DFT results

the neodymium antimonide Nd2Sb (I4/mmm) was studied in r²SCAN+rVV10, where its energy above the convex hull equals 0.0 meV atom⁻¹, its DOS at the Fermi level equals 0.84 per eV per atom, its unenhanced Sommerfeld coefficient γ equals 5.97 mJ/(mol K²), its crystallographic density D_x equals 7.45 g/cm3, its net moment of the non-4f electrons equals 0.73 μB per formula unit and its formation energy with SOC equals -1.037 eV atom⁻¹. Within r²SCAN+rVV10, Ge24S32Te44 glass (remark: a learned potential made the glass; the alloy has partly unmixed) is found to have a vibrational entropy at 300 K of 4.85 k_B per atom and a zero-point energy (ZPE) of 29.9 meV atom⁻¹. Within r²SCAN+rVV10, the barium iridium gold antimonide BaIrAuSb2 (P4/nmm) is found to have an energy above the convex hull of 63 meV atom⁻¹, a cohesive energy of 4.55 eV atom⁻¹, a DOS at the Fermi level of 0.37 per eV per atom, an unenhanced Sommerfeld coefficient γ of 4.35 mJ/(mol K²), a crystallographic density D_x of 10.51 g/cm3 and a formation energy with SOC of -0.694 eV atom⁻¹. the lithium cobalt beryllium silicide LiCoBeSi (F-43m) was studied in r²SCAN, harmonic, at constant volume, where its harmonic vibrational heat capacity at 298 K calculated with r2SCAN equals 78.8 J/(mol K). intermetallic BaIr2Zn5 (Immm) was studied in DFT-r2SCAN, where its energy above the convex hull equals 85 meV atom⁻¹, its cohesive energy equals 3.23 eV atom⁻¹, its DOS at the Fermi level equals 0.41 per eV per atom, its unenhanced Sommerfeld coefficient γ equals 7.76 mJ/(mol K²), its crystallographic density D_x equals 8.63 g/cm3 and its formation energy with SOC equals -0.262 eV atom⁻¹. Within DFT-r2SCAN, the scandium platinum tin oxide Sc4PtSnO (Cmcm) is found to have an energy above the convex hull of 107 meV atom⁻¹, a cohesive energy of 5.52 eV atom⁻¹, a DOS at the Fermi level of 0.48 per eV per atom, an unenhanced Sommerfeld coefficient γ of 7.98 mJ/(mol K²), a crystallographic density D_x of 6.35 g/cm3 and a formation energy with SOC of -1.539 eV atom⁻¹. CaCTeO5 (Pbca) was studied in DFT-r2SCAN, where its C_V at 50 K equals 24.8 J/(mol K), its C_V at 100 K equals 66.4 J/(mol K), its C_V at 200 K equals 112.0 J/(mol K), its C_V at 298 K equals 136.8 J/(mol K), its C_V at 600 K equals 172.8 J/(mol K) and its C_V at 1000 K equals 188.0 J/(mol K). Co5NiPt4 (Pmmm) was studied in DFT-r2SCAN, where its energy above the convex hull equals 29 meV atom⁻¹, its cohesive energy equals 5.20 eV atom⁻¹, its DOS at the Fermi level equals 0.65 per eV per atom, its unenhanced Sommerfeld coefficient γ equals 15.3 mJ/(mol K²), its crystallographic density D_x equals 14.63 g/cm3 and its formation energy with SOC equals -0.094 eV atom⁻¹. Within DFT-r2SCAN, the titanium nickel antimonide TiNiSb (F-43m) is found to have an energy above the convex hull of 52 meV atom⁻¹, a cohesive energy of 4.52 eV atom⁻¹, a DOS at the Fermi level of 0.74 per eV per atom, an unenhanced Sommerfeld coefficient γ of 5.19 mJ/(mol K²), a crystallographic density D_x of 7.34 g/cm3 and a formation energy with SOC of -0.554 eV atom⁻¹. Within DFT-r2SCAN, Cu5Zn8 with Pt on 3 of 10 Cu sites and Ga on 2 of 16 Zn sites is found to have a (V_compound − V_elements)/V_elements of -4.25 %, a ΔH_f of -0.261 eV/atom and a signed distance to the convex hull of competing phases (negative if stable) of 0.0072 eV/atom. Within DFT-r2SCAN, Sr3Zn3Bi (P63/m) is found to have an energy above the convex hull of 79 meV atom⁻¹, a cohesive energy of 2.21 eV atom⁻¹, a DOS at the Fermi level of 0.39 per eV per atom, an unenhanced Sommerfeld coefficient γ of 6.44 mJ/(mol K²), a crystallographic density D_x of 5.13 g/cm3 and a formation energy with SOC of -0.482 eV atom⁻¹. intermetallic Sr2Rh2Cu3 (C2/m) was studied in DFT-r2SCAN, where its energy above the convex hull equals 32 meV atom⁻¹, its cohesive energy equals 3.89 eV atom⁻¹, its DOS at the Fermi level equals 0.36 per eV per atom, its unenhanced Sommerfeld coefficient γ equals 5.95 mJ/(mol K²) and its crystallographic density D_x equals 6.83 g/cm3. Within DFT-PBEsol, intermetallic Ti3Au (P4/mmm) is found to have a lowest optical phonon frequency at Γ (imaginary shown as negative) of 104.7 cm-1, an isotropically averaged linear thermal expansion coefficient (TEC) at 300 K of 10.03 ppm/°C, a Grüneisen γ(300 K) of 1.698, a C_p(300 K) of 97.52 J/(mol K) and a 298.15 K entropy of 136.00 J/(mol K). Within PBEsol+DMFT, the calcium titanium oxide CaTi2O4 (Cmcm) is found to have a Sommerfeld parameter γ of 10.633 mJ/(mol K²). Mo2CrIr5 (Amm2) was studied in DFT-r2SCAN, where its energy above the convex hull equals 47 meV atom⁻¹, its cohesive energy equals 6.58 eV atom⁻¹, its DOS at the Fermi level equals 0.63 per eV per atom, its unenhanced Sommerfeld coefficient γ equals 11.84 mJ/(mol K²), its crystallographic density D_x equals 17.55 g/cm3 and its formation energy with SOC equals -0.286 eV atom⁻¹. Within DFT-PBEsol, the calcium ruthenium phosphide CaRu2P2 (I4/mmm) is found to have an isotropically averaged linear thermal expansion coefficient (TEC) at 300 K of 10.76 ppm/°C, a Grüneisen γ(300 K) of 1.556, a C_p(300 K) of 112.25 J/(mol K) and a 298.15 K entropy of 121.90 J/(mol K). Within r²SCAN, harmonic, at constant volume, intermetallic La3Sn (Pm-3m) is found to have a harmonic vibrational heat capacity at 298 K calculated with r2SCAN of 98.8 J/(mol K). intermetallic TaCo2Ga (Fm-3m) was studied in PBEsol+DMFT, where its Sommerfeld parameter γ equals 20.852 mJ/(mol K²). the barium calcium zinc germanide Ba2CaZn3Ge4 (P-4m2) was studied in DFT-r2SCAN, where its energy above the convex hull equals 115 meV atom⁻¹, its cohesive energy equals 3.07 eV atom⁻¹, its DOS at the Fermi level equals 0.34 per eV per atom, its unenhanced Sommerfeld coefficient γ equals 8.0 mJ/(mol K²) and its crystallographic density D_x equals 5.59 g/cm3. SrCu3Zn2 (Cmcm) was studied in DFT-r2SCAN, where its energy above the convex hull equals 10 meV atom⁻¹, its cohesive energy equals 2.89 eV atom⁻¹, its DOS at the Fermi level equals 0.44 per eV per atom, its unenhanced Sommerfeld coefficient γ equals 6.18 mJ/(mol K²) and its crystallographic density D_x equals 6.52 g/cm3. Within DFT-r2SCAN, intermetallic MgNbIrCu (F-43m) is found to have an energy above the convex hull of 102 meV atom⁻¹, a cohesive energy of 5.08 eV atom⁻¹, a DOS at the Fermi level of 1.26 per eV per atom, an unenhanced Sommerfeld coefficient γ of 11.84 mJ/(mol K²), a crystallographic density D_x of 10.17 g/cm3 and a formation energy with SOC of -0.283 eV atom⁻¹. Nb2Ti2CN3 (P4mm) was studied in PBEsol+DMFT, where its Sommerfeld parameter γ equals 8.640 mJ/(mol K²). Sc3InO (Pmmm) was studied in DFT-r2SCAN, where its energy above the convex hull equals 71 meV atom⁻¹, its cohesive energy equals 5.00 eV atom⁻¹, its DOS at the Fermi level equals 0.58 per eV per atom, its unenhanced Sommerfeld coefficient γ equals 6.80 mJ/(mol K²) and its crystallographic density D_x equals 4.90 g/cm3. Within r²SCAN+rVV10, La5Pt2N2 (Ima2) is found to have an energy above the convex hull of 86 meV atom⁻¹, a cohesive energy of 5.98 eV atom⁻¹, a DOS at the Fermi level of 0.64 per eV per atom, an unenhanced Sommerfeld coefficient γ of 13.59 mJ/(mol K²), a crystallographic density D_x of 8.11 g/cm3 and a formation energy with SOC of -1.189 eV atom⁻¹.